First-principles data

When glassy Si–Ca–La–O (20.5 at.% Si, 10.2 at.% Ca, 7.2 at.% La and 62 at.% O) is calculated with r2SCAN+rVV10 (remark: a learned potential made the glass), the density is 3.556 g/cm³, the Young's modulus is 74.388 GPa, the mean coordination of the cations is 5.204, the mean bond length is 2.110 Å and the formation energy is -3.284 eV/atom. When Ba₂Pd₅In₄ (111) (space group Fmmm) (a half-occupied layer of Pd termination above Ba) is calculated with r2SCAN, the surface energy is 0.80 J/m2.